Computed values

[r2SCAN+rVV10 and r2SCAN] tantalum pentoxide (C2/m): Raman shift of the strongest line = 54 cm^-1, integrated intensity of the strongest Raman line as a percentage of the total = 34, scattering efficiency of the strongest Raman line = 2300 ×10⁻⁹ per cm per sr, total Raman efficiency S_tot = 6700 ×10⁻⁹ per cm per sr, average high-frequency dielectric constant ε∞ = 4.74 [experiment: Ta2O5 (phase not stated): electronic permittivity = 4.84 (from refractive index squared)]